Ga<sub>2</sub>Ba<sub>2</sub>O<sub>5</sub> (C2/m)
functional: r²SCAN
mean distance from the Ga site to its 5 nearest neighbours: 1.951 Å